Computed values

| formula | space group | theory | remark | result |
|---|---|---|---|---|
| Hf2NiRu | Fm-3m | DFT-r2SCAN | - | cell volume V 263.7 Å³; number of atoms in the cell 16; volume per atom 16.48 Å³ |
| InIrRuSn3 | R3m | DFT-r2SCAN | - | volume of the conventional unit cell (hexagonal axes) 382.7 Å³; number of atoms in the cell 18 |
| LiBa2AuAs2 | P-6m2 | N12 | - | volume of the conventional unit cell (Z = 1) 159.4 Å³; volume per atom 26.56 Å³ |
| K2NbO6Ta | Pmm2 | MACE-MPA-0 (machine-learned potential) | - | unit cell volume 133.8 Å³; number of formula units Z 1 |
| Al2IrRhRu2Ti2 | I4mm | DFT-r2SCAN | - | unit cell volume 223.1 Å³; number of formula units Z 2 |
| Ag2S4ScY | Cmm2 | DFT-r2SCAN | - | unit-cell volume 329.0 Å³; number of formula units Z 2; volume per atom 20.56 Å³ |
| AuBaSn | Pnma | DFT-r2SCAN | - | unit cell volume 346.2 Å³; number of formula units Z 4 |
| GeMoRu | P-6m2 | HSE12s | - | unit-cell volume (3 atoms) 42.42 Å³ |
| orthorhombic tridymite (SiO2) | C2221 | MACE-MPA-0 (machine-learned potential) | - | volume of the conventional unit cell 379.2 Å³; number of formula units Z 8 |
| Al2BIn2Sb5 | Imm2 | SCAN+rVV10 | - | volume of the conventional unit cell (Z = 2) 570.7 Å³; volume per atom 28.53 Å³ |
| S5Te3W4 | P3m1 | SevenNet-0+D3(BJ) (machine-learned potential) | - | cell volume 239.3 Å³; number of formula units Z 1 |
| Zn3SeS2 | Cmc21 | DFT-HSE06 | - | volume of the unit cell 504.0 Å³; number of formula units Z 4 |
| PdPtSn4 | P4/mmm | HISS+SOC | - | volume of the unit cell 132.9 Å³; number of atoms in the cell 6 |
| HfMoSi2C4 | P3m1 | DFT-HSE06 | - | volume of the unit cell (Z = 1) 97.46 Å³ |
| iridium(III) fluoride | R-3c | DFT-PBEsol | doubtful | volume of the conventional unit cell (hexagonal axes) 290.8 Å³; number of atoms in the cell 24; volume per atom 12.12 Å³ |
| Pd3PtSn4 | Pm | DFT-r2SCAN | - | conventional cell volume 156.0 Å³; number of formula units Z 1 |
| AlInP2 | P3m1 | GFN1-xTB (tight binding) | - | volume of the conventional unit cell (4 atoms) 95.24 Å³; volume per atom 23.81 Å³ |
| Ca2Pt3Al4Ge | P-4m2 | DFT-r2SCAN | - | volume of the conventional unit cell (10 atoms) 189.2 Å³ |
| Ag3P2Rb3 | R-3m | DFT-r2SCAN | - | unit-cell volume (hexagonal axes) 689.8 Å³; number of atoms in the cell 24 |
| Rh | Fm-3m | DFT (LDA) | - | unit cell volume (4 atoms) 53.20 Å³; volume per atom 13.30 Å³ |
| ScSb2 | P4/nmm | MACE-MPA-0 (machine-learned potential) | - | cell volume 151.1 Å³; number of atoms in the cell 6; volume per atom 25.18 Å³ |
| Cu2Sr | Fd-3m | DFT-PBEsol | - | cell volume V 444.3 Å³; number of atoms in the cell 24 |
| GeTe2Y3 | Immm | r2SCAN+rVV10 | - | unit cell volume 335.5 Å³; number of atoms in the cell 12; volume per atom 27.96 Å³ |
| CdCuLa2Si2 | P-6m2 | vdW-DF-cx | - | volume of the conventional unit cell 136.6 Å³; number of formula units Z 1 |